## HgRb2F4 in #139
r2SCAN+rVV10 results
cell volume V (14 atoms): 282.4 Å³

## Pb6MgSe7 in I4/mmm
DFT (PBEsol) results
cell volume V (Z = 2): 769.7 Å³

## ScRbCs2Br6 in #225
r2SCAN meta-GGA results
cell volume V: 1613 Å³
number of formula units Z: 4

## Al3AgAs2Te2 in #115
DFT (PBEsol) results
cell volume V (Z = 1): 209.6 Å³

## In4PTe3 in #221
DFT (PBEsol) results
cell volume V: 215.3 Å³
number of formula units Z: 1

## vacancy-ordered double perovskite cesium hexabromotellurate
revPBE results
cell volume V: 1675 Å³
number of formula units Z: 4

## In2CaSb2 in #194
r2SCAN+rVV10 results
cell volume V (Z = 2): 317.2 Å³
volume per atom: 31.72 Å³

## NiCo2Si in #63
r2SCAN meta-GGA results
cell volume V (Z = 4): 170.1 Å³